DFT results

In2RuO5 [P1] | r2SCAN | magnetic moment: 0.00 μB per formula unit
MoCu₂Br₆ [R-3] | TM | magnetic moment: 2.00 μB per formula unit
Ir₃RuCa₂Ba₆O₁₈ [Cm] | r2SCAN | magnetic moment: 0.00 μB per formula unit
Mo₃Se₂S₂ [P1] | r2SCAN | magnetic moment: 0.00 μB per formula unit
Rh₁₂Y₂Ge₇ [P-6] | r2SCAN | magnetic moment: 0.00 μB per formula unit
Sc3Zr5 [Pmm2] | r2SCAN | magnetic moment: 0.00 μB per formula unit
Al₃ZnNd [I4mm] | r2SCAN (remark: 4f moments left out) | magnetic moment: 0.00 μB per formula unit
AlMnLa₂O₆ [Pmc2₁] | r2SCAN+U (remark: the magnetic order is undecided) | magnetic moment: 4.0 μB per formula unit
Ir₂CuKS₄ [P-3m1] | HSE06 | magnetic moment: 0.00 μB per formula unit
Sr₅MgAl₂B₆O₁₈ [R-3] | r2SCAN | magnetic moment: 0.00 μB per formula unit
cubic perovskite potassium cobalt fluoride | BLYP (remark: in its own antiferromagnetic order) | magnetic moment: 0.00 μB per formula unit
CuBaP [P2₁3] | r2SCAN+rVV10 | magnetic moment: 0.00 μB per formula unit
α-Sn₂Hg₃K₂S₈ | r2SCAN+rVV10 | magnetic moment: 0.00 μB per formula unit
ZnWO3 [Fddd] | HSE06 | magnetic moment: 0.00 μB per formula unit
Mg2Co2H [P4/mmm] | r2SCAN | magnetic moment: 0.00 μB per formula unit
CrTl₂NaCl₆ [P-3m1] | r2SCAN+rVV10 (remark: other calculations of this phase find no net moment) | magnetic moment: 3.0 μB per formula unit